First-principles data

* Ni3S4Si (space group #5): r2SCAN meta-GGA largest spin moment within a sphere 0.99 μB
* CeAuBr6 (space group C2/m): r²SCAN+rVV10 largest spin moment within a sphere 0.30 μB